[r2SCAN+rVV10] Zr3B2P8O24F10 (space group P-1): theoretical density = 3.13 g/cc, cohesive energy (E_coh) = 5.75 eV/atom
[DFT (r2SCAN)] SrYBS4 (space group P21/m): electron effective mass = 0.75 m₀
[r2SCAN+rVV10] Ba2SiP3 (space group Cmce): orbital-resolved DOS at E_F for Ba 5d (eV⁻¹ per Ba atom) = 0.11, orbital-resolved DOS at E_F for Si 3p (eV⁻¹ per Si atom) = 0.023, orbital-resolved DOS at E_F for P 3p (eV⁻¹ per P atom) = 0.63
[r2SCAN+rVV10 with HSE06 band edges] Fm-3m VN (100) deposited on P4/nmm SnO (001) (remark: this method failed a lab check: a barrier's change between two metals on one substrate): n-type SBH = -0.21 eV, p-type SBH = 0.45 eV
[DFT (r2SCAN)] Ba2HfSi2O8 (space group P-3): theoretical density = 4.90 g/cc, decomposition energy (negative if stable) = 53 meV/atom, cohesive energy (E_coh) = 6.58 eV/atom
[DFT-PBEsol] zirconium titanium hafnium nitride (ZrTiHfN3) (space group Imm2): calculated electronic band gap = 0.00 eV
[DFT (r2SCAN)] ScPO4·2H2O (space group P21/c): linear pressure coefficient of E_g = 53.2 meV/GPa, calculated change in band gap per unit volumetric strain = -3.06 eV, calculated rate of change of the minimum vertical gap with the natural logarithm of volume = -3.06 eV, hydrostatic bulk modulus = 57.5 GPa
[r2SCAN+rVV10] potassium strontium lanthanum telluride (KSrLa3Te10) (space group I4mm), (118) surface plane: γ_surf = 0.50 J m-2
[r2SCAN+SOC] tantalum rhodium gallium antimonide (Ta2Rh2GaSb) (space group I-42d), holes (remark: The undoped crystal's own electrons and holes change the coefficient by 10 μV/K or more up to 10¹⁹ per cm³ at 900 K, and the second set's often at heavier doping and lower temperature too. Those values, of which some even have their sign reversed, hang on the gap, and on giving electrons and holes the same relaxation time. HSE06 gives these bands a gap of 1.27 eV): largest ratio of power factor to scattering time at 300 K with a thermopower of at least 100 μV/K in magnitude = 7.3 ×10¹⁰ W/(m K² s)
[r2SCAN+U] Tl2MnCrF6 (space group I4/mmm): average volume per atom = 15.4 Å³ per atom
[r2SCAN+rVV10] zinc scandium indium telluride (ZnScInTe3) (space group Pnma): avg. Bader charge (Zn) = 0.49 e, avg. Bader charge (Sc) = 1.69 e, avg. Bader charge (In) = 0.60 e, avg. Bader charge (Te) = -0.92 e
[DFT (r2SCAN)] barium strontium niobium oxide (Ba3SrNb2O9) (space group P-3m1), uniaxial [11-20] strain of +3%, laterally clamped: lowest optical-branch frequency at the BZ center (negative for an imaginary mode) = -103.6 cm^-1, mean high-frequency relative permittivity = 4.179, static refractive index n(0) averaged over directions = 2.044